{"formula": "tetragonal CuCo₂Ru", "sg": "I4̄m2", "xc": "rev-vdW-DF2", "density of states within about 0.2 eV of the Fermi energy [states/eV per atom]": 1.538, "⟨vF⟩ [10⁵ m/s]": 1.723, "spin polarization near the Fermi level [%]": -33.20, "max. atomic spin moment ms [Bohr magnetons]": 1.681}
{"formula": "orthorhombic Al₂GaPAs₂(0 0 1) surface", "sg": "Immm", "case": "11.3 Å film", "xc": "hybrid DFT (HSE06)", "density of states within about 0.2 eV of the Fermi energy [states/eV per atom]": 0.145}
{"formula": "trigonal AlWV(112̄0) surface", "sg": "P3m1", "case": "6.5 Å film", "xc": "DFT (PBEsol)", "density of states within about 0.2 eV of the Fermi energy [states/eV per atom]": 1.002}
{"formula": "cubic SnW₃", "sg": "Pm3̄n", "xc": "MS2", "density of states within about 0.2 eV of the Fermi energy [states/eV per atom]": 0.493}
{"formula": "tetragonal InZn₂Sb₂", "sg": "I4/mmm", "xc": "rMS-RPBEl", "density of states within about 0.2 eV of the Fermi energy [states/eV per atom]": 0.320}
{"formula": "tetragonal Pd₄La₂As₃Sb", "sg": "P4̄m2", "xc": "DFT (LDA)", "density of states within about 0.2 eV of the Fermi energy [states/eV per atom]": 0.439}
{"formula": "VMoP2", "sg": "Pmc21", "xc": "r2SCAN+SOC", "density of states within about 0.2 eV of the Fermi energy [states/eV per atom]": 0.590}
{"formula": "IrPd2Ge4", "sg": "P-1", "case": "+2% uniaxial strain along [001]", "xc": "DFT (LDA)", "density of states within about 0.2 eV of the Fermi energy [states/eV per atom]": 0.331}
{"formula": "orthorhombic Cd₂Ni₃Pd₃", "sg": "Pmmm", "xc": "DFT (LDA)", "density of states within about 0.2 eV of the Fermi energy [states/eV per atom]": 1.144, "spin polarization near the Fermi level [%]": -45.25, "max. atomic spin moment ms [Bohr magnetons]": 0.492}
{"formula": "GeNb3C3Sn", "sg": "Pmm2", "case": "+0.5% biaxial strain in the (001) plane", "xc": "hybrid DFT (HSE06)", "density of states within about 0.2 eV of the Fermi energy [states/eV per atom]": 0.372}
{"formula": "tetragonal YSb (yttrium monoantimonide)", "sg": "P4/mmm", "xc": "DFT (PBEsol)", "density of states within about 0.2 eV of the Fermi energy [states/eV per atom]": 0.940, "⟨vF⟩ [10⁵ m/s]": 3.512}
{"formula": "hexagonal AgSrP", "sg": "P6̄m2", "case": "on the lattice of SrPdP", "xc": "hybrid DFT (HSE06)", "density of states within about 0.2 eV of the Fermi energy [states/eV per atom]": 0.198, "⟨vF⟩ [10⁵ m/s]": 4.052}